Computed values

## B2NP (space group P3m1, no. 156)
WC results
remark: without LO-TO splitting
ω_max(Γ): 1001 cm⁻¹

## InAu2Sb (space group R-3m), +1.6% uniaxial strain along [1-100]
HSE06 results
remark: without LO-TO splitting
ω_max(Γ): 120 cm⁻¹